Simulation summary

With PBEsol+DMFT, we obtain for Co6GaAl5 [Cmmm] a largest lasting moment of a d shell in the paramagnet of 0.155 μB, a largest instantaneous moment of a d shell of 1.329 μB and a mass enhancement of the quasiparticles of 1.398.

Calculations on hexagonal Fe3Ge (+2.4% uniaxial strain along [0001], other dimensions held) with PBEsol+DMFT yield a largest lasting moment of a d shell in the paramagnet of 1.476 μB, a largest instantaneous moment of a d shell of 2.185 μB and a mass enhancement of the quasiparticles of 3.695.

Calculations on FePS4 [C2/m] (on the lattice of FePSe4) with PBEsol+DMFT yield a largest lasting moment of a d shell in the paramagnet of 1.188 μB, a largest instantaneous moment of a d shell of 1.835 μB and a mass enhancement of the quasiparticles of 4.317.

With PBEsol+DMFT, we obtain for Pd2Co3Pt2Ni [I-4m2] a largest lasting moment of a d shell in the paramagnet of 1.692 μB and a largest instantaneous moment of a d shell of 1.932 μB.

With PBEsol+DMFT, we obtain for WNb [Cmmm] a largest lasting moment of a d shell in the paramagnet of 0.056 μB, a largest instantaneous moment of a d shell of 1.710 μB and a mass enhancement of the quasiparticles of 1.044.

Calculations on NbTaB4 [P6/mmm] (1 + 1 superlattice) with PBEsol+DMFT yield a largest lasting moment of a d shell in the paramagnet of 0.072 μB, a largest instantaneous moment of a d shell of 1.679 μB and a mass enhancement of the quasiparticles of 1.038.

Calculations on Co6CAs2 [P-31m] (at 10 GPa) with PBEsol+DMFT yield a largest lasting moment of a d shell in the paramagnet of 0.328 μB, a largest instantaneous moment of a d shell of 1.452 μB and a mass enhancement of the quasiparticles of 1.669.

With PBEsol+DMFT, we obtain for D03 Fe3Si a largest lasting moment of a d shell in the paramagnet of 2.301 μB and a largest instantaneous moment of a d shell of 2.579 μB.

Calculations on the (001) facet of CoCaF4 [I41/a] (8.2 Å film) with PBEsol+DMFT yield a largest lasting moment of a d shell in the paramagnet of 2.935 μB and a largest instantaneous moment of a d shell of 2.947 μB.

Calculations on Pt2WCr [C2/m] with PBEsol+DMFT yield a largest lasting moment of a d shell in the paramagnet of 1.926 μB, a largest instantaneous moment of a d shell of 2.715 μB and a mass enhancement of the quasiparticles of 2.825.

With PBEsol+DMFT, we obtain for AuCoCaSiGe [P-4m2] (4 + 4 superlattice) a largest lasting moment of a d shell in the paramagnet of 0.802 μB, a largest instantaneous moment of a d shell of 1.542 μB and a mass enhancement of the quasiparticles of 2.122.

With PBEsol+DMFT, we obtain for NiPdZn2As2 [P-4m2] (+1.5% uniaxial strain along [100]) a largest lasting moment of a d shell in the paramagnet of 0.037 μB, a largest instantaneous moment of a d shell of 0.953 μB and a mass enhancement of the quasiparticles of 1.103.